{"compound": "LuSiO", "space_group": "No. 166", "method": "MACE-MPA-0 (machine-learned potential)", "cell volume V (hexagonal axes) [Å³]": 290.6, "number of formula units Z": 6, "volume per atom [Å³]": 16.14}
{"compound": "TaAs", "space_group": "No. 160", "method": "DFT-LDA", "cell volume (hexagonal axes, 12 atoms) [Å³]": 203.8}
{"compound": "ordered Sr0.5Ca1.5Zn", "space_group": "No. 123", "method": "r²SCAN", "cell volume (6 atoms) [Å³]": 192.1, "volume per atom [Å³]": 32.02}
{"compound": "AuVO3", "space_group": "R-3", "method": "GGA-PBEsol", "cell volume (hexagonal axes, Z = 6) [Å³]": 354.6, "volume per atom [Å³]": 11.82}
{"compound": "YB12", "space_group": "No. 225", "method": "PET-OMat-S (machine-learned potential)", "unit cell volume [Å³]": 420.2, "number of formula units Z": 4, "volume per atom [Å³]": 8.080}
{"compound": "cubic Ca3AsI3", "space_group": "No. 221", "method": "HSE06+D3", "volume of the conventional unit cell [Å³]": 227.9, "number of formula units Z": 1, "volume per atom [Å³]": 32.56}
{"compound": "Ta2S", "space_group": "P4/nmm", "method": "r²SCAN+D4", "cell volume V (6 atoms) [Å³]": 102.4}
{"compound": "Cs2NaLi3F6", "space_group": "C2", "method": "GGA-PBEsol", "cell volume [Å³]": 345.8, "number of formula units Z": 2}
{"compound": "Zr6Co2Ir", "space_group": "No. 71", "method": "r²SCAN", "unit-cell volume [Å³]": 682.9, "number of formula units Z": 4}
{"compound": "CuGaAsBr", "space_group": "No. 24", "method": "GGA-PBE", "unit cell volume (Z = 4) [Å³]": 398.3, "volume per atom [Å³]": 24.89}
{"compound": "Li2HfV", "space_group": "No. 47", "method": "GGA-PBE", "volume of the conventional unit cell (4 atoms) [Å³]": 69.79}
{"compound": "Heusler AuAgZn2", "method": "MACE-MPA-0 (machine-learned potential)", "conventional cell volume [Å³]": 257.1, "number of atoms in the cell": 16}